Computed values

| crystal | symmetry | method | largest clamped electro-optic coefficient [pm/V] | maximum clamped n³r/ε (ε along the applied field) [pm/V] | maximum clamped electro-optic figure of merit n³r [pm/V] |
|---|---|---|---|---|---|
| TiK2O3 | Cmcm, no. 63 | at 0 K, the Pockels tensor | 0.00 | 0.00 | 0.0 |